Compound & Space group & Method & Result \\
\hline
Ca₃PtZn₂ & Pnma & DFT-r2SCAN & electronic density of states N(E_F) with SO coupling 0.63 per eV per atom; cohesion energy calculated with SO coupling 2.92 eV/atom \\
SnGeTe₃ & P3̄1m & r²SCAN+rVV10 & electronic density of states N(E_F) with SO coupling 0.43 per eV per atom \\